Simulation summary

| formula | space group | theory | max abs(m) in Re atomic spheres [μ_B] | max abs(m) in O atomic spheres [μ_B] |
|---|---|---|---|---|
| TlReOCl4 | C2/m | HSE06 | 0.77 | 0.21 |